DFT results

Within Stillinger-Weber (force field), Zn7HgSe7Te (P3m1) is found to have a conventional cell volume of 386.7 Å³ and a number of atoms in the cell of 16.
Within MACE-MPA-0 (machine-learned potential), WMoGe2Si2 (P4mm) is found to have a conventional cell volume (6 atoms) of 86.67 Å³.
LuVO3 (Pnma) was studied in HSE06, where its conventional cell volume (20 atoms) equals 218.6 Å³.
BeGaAlTe4 (I-4) was studied in r2SCAN, where its conventional cell volume (14 atoms) equals 406.9 Å³.
Pb4SSe2Te (Pm) was studied in rev-vdW-DF2, where its conventional cell volume equals 243.2 Å³, its number of formula units Z equals 1 and its volume per atom equals 30.40 Å³.
In2GaAlP3As (Cm) was studied in OFR2, where its conventional cell volume equals 372.4 Å³ and its number of formula units Z equals 2.
EuVO4 (I4_1/amd) was studied in r2SCAN+D3, where its conventional cell volume equals 331.2 Å³, its number of formula units Z equals 4 and its volume per atom equals 13.80 Å³.
Cu2Co (P-3m1) was studied in r2SCAN (remark: doubtful), where its conventional cell volume (Z = 2) equals 68.67 Å³.
Within r2SCAN, Co6CuNi5 (Immm) is found to have a conventional cell volume (Z = 2) of 257.8 Å³.
TlScCr2O8 (P-3m1) was studied in r2SCAN, where its conventional cell volume (Z = 1) equals 200.3 Å³ and its volume per atom equals 16.69 Å³.
NdAuSb2 (P4/nmm) was studied in r2SCAN+rVV10, where its conventional cell volume equals 201.0 Å³, its number of atoms in the cell equals 8 and its volume per atom equals 25.13 Å³.
Within PBE+U, Tl2InCrF6 (Fm-3m) is found to have a conventional cell volume of 747.6 Å³ and a number of atoms in the cell of 40.